Calculated properties

Within r2SCAN+U, CoCr3RhO12 in #2 is found to have a magnetic moment of 4.00 μB per formula unit.
Within r2SCAN, ScOs2B in #63 is found to have a magnetic moment of 0.00 μB per formula unit.
TaMn2Al in #225 was studied in r2SCAN, where its magnetic moment equals 2.0 μB per formula unit.
Li2AgSb in #216 was studied in r2SCAN+rVV10, where its magnetic moment equals 0.00 μB per formula unit.